Calculated properties

1. ScSnY [P4/nmm]: r2SCAN mean net atomic charge of Y from Bader analysis 1.31 e, mean net atomic charge of Sc from Bader analysis 1.10 e, mean net atomic charge of Sn from Bader analysis -2.41 e
2. Pt<sub>7</sub>Si<sub>2</sub>Zn [I4/mmm]: r2SCAN mean net atomic charge of Pt from Bader analysis -0.60 e, mean net atomic charge of Zn from Bader analysis 0.81 e, mean net atomic charge of Si from Bader analysis 1.69 e
3. Ca<sub>2</sub>InZn<sub>3</sub> [Fmmm]: r2SCAN mean net atomic charge of Ca from Bader analysis 1.36 e, mean net atomic charge of Zn from Bader analysis -0.62 e, mean net atomic charge of In from Bader analysis -0.87 e
4. B<sub>2</sub>BaS<sub>4</sub> [R-3]: r2SCAN+rVV10 mean net atomic charge of Ba from Bader analysis 1.56 e, mean net atomic charge of B from Bader analysis 1.78 e, mean net atomic charge of S from Bader analysis -1.28 e
5. CaNiO<sub>3</sub> [R-3c]: r2SCAN+U mean net atomic charge of Ca from Bader analysis 1.61 e, mean net atomic charge of Ni from Bader analysis 1.51 e, mean net atomic charge of O from Bader analysis -1.04 e
6. Ca<sub>2</sub>O<sub>6</sub>TaV [P-1]: r2SCAN+U mean net atomic charge of Ca from Bader analysis 1.61 e, mean net atomic charge of Ta from Bader analysis 2.97 e, mean net atomic charge of V from Bader analysis 1.98 e, mean net atomic charge of O from Bader analysis -1.36 e
7. Ca3Zn2Ge4 [C2/m]: r2SCAN mean net atomic charge of Ca from Bader analysis 1.36 e, mean net atomic charge of Zn from Bader analysis 0.03 e, mean net atomic charge of Ge from Bader analysis -1.04 e
8. Cl<sub>6</sub>OSTi [P-1]: r2SCAN+U+rVV10 mean net atomic charge of Ti from Bader analysis 2.14 e, mean net atomic charge of O from Bader analysis -1.30 e, mean net atomic charge of S from Bader analysis 1.72 e, mean net atomic charge of Cl from Bader analysis -0.43 e